DFT results

Pt6ZnAl (P4/mmm); r2SCAN; real part of the relative permittivity at 633 nm: 5.6; imaginary relative permittivity (2nk) at 633 nm: 28